Computed values

## Mg2La2Au2Si3Ge (space group C2, monoclinic)
vdW-DF-cx results
DOS near E_F (about ±0.2 eV): 0.407 states/eV per atom

## Cu3SnS4 (space group I-42m), 119Sn Mössbauer spectrum
DFT-r2SCAN results
isomer shift (IS) at the Sn site relative to CaSnO3 or SnO2: 1.67 mm/s
QS(Sn): 0.02 mm/s
EFG tensor eigenvalue V_zz for Sn: -0.20 ×10²¹ V/m²
EFG asymmetry (Sn): 0.00

## Rb2MgSnS4 (space group I-4)
r²SCAN+rVV10 shifted to the HSE06 gap results
refractive index at 589 nm (E ⊥ c): 2.15
refractive index along the c axis at 589 nm: 2.04

## Ba2AgGa4Si3 (space group P-4m2, tetragonal)
DFT-r2SCAN results
electronic DOS at the Fermi energy: 0.39 per eV per atom

## (NH4)2PtBr6 (space group Fm-3m, cubic)
r²SCAN with spin–orbit coupling results
VB spin splitting: 0.00 meV
VB spin-splitting coefficient α: 0.00 eV Å
spin-splitting energy ΔE (CB): 0.00 meV
SOC-induced spin-splitting parameter α (conduction band): 0.00 eV Å

## Sr4BiAs2 (space group I-42d, tetragonal)
r²SCAN+rVV10 results
interband contribution to ε_2 at 0.5 eV: 27
interband contribution to ε_2 at 0.75 eV: 8.2
interband contribution to ε_2 at 1 eV: 7.4
interband contribution to ε_2 at 1.25 eV: 3.7
interband contribution to ε_2 at 1.5 eV: 1.7
interband contribution to ε_2 at 2 eV: 0.19

## Bi2(SeO4)(TeO3)2 (space group C2/c, monoclinic)
DFT-r2SCAN results
heat of formation: -1.1 eV atom⁻¹

## Ba4PdAu2 (space group C2/m, monoclinic)
DFT-r2SCAN results
C46: 2.2 GPa